Task: estimate the r2SCAN+rVV10 result for Cu2AgAsTe4 (space group #121).
Answer: axial strain εa (%) at a volume strain of 1% 0.30 and percentage change in lattice constant c for a volume change of 1% 0.40

Task: estimate the r²SCAN result for PdCaF6 (space group #148).
Answer: axial strain εa (%) at a volume strain of 1% 0.52 and percentage change in lattice constant c for a volume change of 1% -0.04

Q: What does r²SCAN give for kilchoanite (Ca3Si2O7)?
A: The axial strain εa (%) at a volume strain of 1% is 0.41, the Δb/b (%) per 1% ΔV/V is 0.27 and the percentage change in lattice constant c for a volume change of 1% is 0.32.

Q: What does r2SCAN+rVV10 give for Ba5P4 (space group #64)?
A: The axial strain εa (%) at a volume strain of 1% is 0.34, the Δb/b (%) per 1% ΔV/V is 0.33 and the percentage change in lattice constant c for a volume change of 1% is 0.34.

Q: What does r²SCAN give for GaCr2V (space group #40)?
A: The axial strain εa (%) at a volume strain of 1% is 0.32, the Δb/b (%) per 1% ΔV/V is 0.34 and the percentage change in lattice constant c for a volume change of 1% is 0.33.

Q: What does r2SCAN+rVV10 give for SnF4 (space group #139)?
A: The axial strain εa (%) at a volume strain of 1% is 0.13 and the percentage change in lattice constant c for a volume change of 1% is 0.73.

Q: What does r2SCAN+rVV10 give for black P (space group #64)?
A: The axial strain εa (%) at a volume strain of 1% is 0.02, the Δb/b (%) per 1% ΔV/V is 0.55 and the percentage change in lattice constant c for a volume change of 1% is 0.43.

Q: What does r²SCAN give for RuTa (space group #123)?
A: The axial strain εa (%) at a volume strain of 1% is 0.31 and the percentage change in lattice constant c for a volume change of 1% is 0.37.

Task: estimate the r²SCAN result for W3Ti (space group #123).
Answer: axial strain εa (%) at a volume strain of 1% 0.35 and percentage change in lattice constant c for a volume change of 1% 0.30

Q: What does r2SCAN+rVV10 give for Co(C2H8N2)(C2O4) (space group #2)?
A: The axial strain εa (%) at a volume strain of 1% is 0.42, the Δb/b (%) per 1% ΔV/V is 0.12 and the percentage change in lattice constant c for a volume change of 1% is 0.22.

Q: What does r²SCAN give for TaAlO4 (space group #12)?
A: The axial strain εa (%) at a volume strain of 1% is 0.37, the Δb/b (%) per 1% ΔV/V is 0.32 and the percentage change in lattice constant c for a volume change of 1% is 0.29.

Task: estimate the r²SCAN result for Ni2Ta (space group #139).
Answer: axial strain εa (%) at a volume strain of 1% 0.35 and percentage change in lattice constant c for a volume change of 1% 0.31

Task: estimate the r2SCAN+U result for FeGeO3 clinopyroxene.
Answer: axial strain εa (%) at a volume strain of 1% 0.35, Δb/b (%) per 1% ΔV/V 0.42 and percentage change in lattice constant c for a volume change of 1% 0.33

Task: estimate the r²SCAN result for AgCuAl2O4 (space group P-6m2).
Answer: axial strain εa (%) at a volume strain of 1% 0.40 and percentage change in lattice constant c for a volume change of 1% 0.21

Q: What does r2SCAN+U give for VNaO2 (space group #12)?
A: The axial strain εa (%) at a volume strain of 1% is 0.35, the Δb/b (%) per 1% ΔV/V is 0.26 and the percentage change in lattice constant c for a volume change of 1% is 0.40.

Q: What does r2SCAN+rVV10 give for ordered W0.5Mo0.5Se2 (space group #187)?
A: The axial strain εa (%) at a volume strain of 1% is 0.12 and the percentage change in lattice constant c for a volume change of 1% is 0.76.